r2SCAN+U+rVV10 gives monoclinic MnAl2I4Br4 (#12) a nearest-neighbour Al–Br distance of 2.27 Å, a nearest-neighbour Al–I distance of 2.57 Å and a nearest-neighbour Mn–Br distance of 2.78 Å.
r2SCAN+rVV10 predicts that triclinic C8H12ClCu (#2) has a stiffness coefficient c11 of 15.8 GPa, a stiffness coefficient c12 of 5.3 GPa, a stiffness coefficient c13 of 10.9 GPa, a stiffness coefficient c22 of 23.6 GPa, a stiffness coefficient c23 of 5.3 GPa and a stiffness coefficient c33 of 15.2 GPa.
r2SCAN+U gives monoclinic NaUICl4 (#12) an occupied Cl 3p band center relative to the valence band maximum of -2.38 eV.
DFT (r2SCAN) gives a (0001)-oriented D024 ZrPt3 surface (outermost layer ZrPt3, subsurface ZrPt3) an E_vac − EF of 4.96 eV.
r2SCAN+rVV10 gives orthorhombic Rb2PdSe2 (#71) an electron band mass of 0.71 m0.
DFT (r2SCAN) gives orthorhombic Sc5Ni2Te2 (#62) an avg. Bader charge (Sc) of 1.38 e, an avg. Bader charge (Ni) of -1.88 e and an avg. Bader charge (Te) of -1.56 e.
DFT (r2SCAN) predicts that triclinic Sr8Ca7CrO16 (#2) has an average volume per atom of 15.4 Å³ per atom.
DFT (r2SCAN) predicts that monoclinic Ca5Cu6O12 (#13) has a first-order pressure coefficient of the electronic gap of 0.1 meV/GPa, a theoretical band gap volume deformation potential of -0.01 eV, a theoretical volume deformation potential of the minimum direct band gap of -0.10 eV, a normalized volume derivative of the magnetic moment, (V/M)(dM/dV) of 0.03 and a bulk modulus (K) of 109 GPa.
DFT-PBEsol gives Co3NiPt4 (I4/mmm) a current-weighted electron mean free path at 300 K of 34 nm and a transport spin polarization P (majority minus minority) of 80 %.
Boltzmann equation in r2SCAN, with Al's mass set to 69.7 gives tetragonal BeAl2Te4 (#82) (temperature: 300, mass of: Al, mass: 69.7) an off-diagonal share of the phonon thermal conductivity at 300 K from r2SCAN Boltzmann transport with one atomic species assigned a different mass of 0.56 %, a relative weight of four-phonon processes in the scattering of heat-conducting phonons at 300 K after changing the mass of one atomic species (r2SCAN Boltzmann transport) of 6.8 %, a phonon MFP at 50% κL accumulation at 300 K from the r2SCAN BTE with the atomic mass of one element modified of 108.5 nm, a lattice thermal conductivity along the a axis at 300 K from the Boltzmann transport equation in r2SCAN with the atomic mass of one element changed of 8.13 W m⁻¹ K⁻¹, a b-direction κph at 300 K from the Peierls–Boltzmann equation at the r²SCAN level, with one element assigned a different atomic mass of 8.13 W m⁻¹ K⁻¹ and a κph ∥ c (300 K, phonon BTE, DFT-r2SCAN, modified mass for one element) of 8.37 W m⁻¹ K⁻¹.
DFT-PBEsol predicts that In5AlP3Sb3 (Amm2) (remark: without LO-TO splitting) has an ω_max(Γ) of 295 cm⁻¹.
DFT (r2SCAN) predicts that tetragonal GdBi2O4Br (#123) (calculated at 600 K) has a κL,a of 4.3 W m⁻¹ K⁻¹, a lattice contribution to the b-axis thermal conductivity of 4.3 W m⁻¹ K⁻¹ and a κ_lat (c axis) of 0.75 W m⁻¹ K⁻¹.
hybrid DFT (HSE06) gives Sn_Bi in rhombohedral Bi2ZnZrO6 (#146) (crystallographic site 3a located at 0, 0, 0.5) a transition level (+1/-1) above Ev of 2.52 eV and a transition level (+1/-1) below Ec of 1.74 eV.
r2SCAN+rVV10 shifted to the HSE06 gap predicts that monoclinic Cs3Ta2S11 (#14) has a theoretical absorption onset energy minus bandgap of 0.03 eV, a threshold energy for direct absorption of 10 per micrometer of 3.36 eV, a direct absorption coefficient at 589 nm of 0.00 per μm and an ideal solar cell efficiency η (thickness L = 0.5 μm, direct absorption) of 8.7 %.
DFT (r2SCAN) predicts that hexagonal Ca5Ga2Al3Sn (#187) has a ρλ along the worst axis of 40.7 ×10⁻¹⁶ Ω m².
r2SCAN+rVV10 gives monoclinic La2NI3 (#12) an energy above the convex hull of 55 meV/atom, an E_coh of 4.74 eV per atom, a theoretical density of 5.51 g cm⁻³ and a SOC-corrected formation energy of -1.793 eV per atom.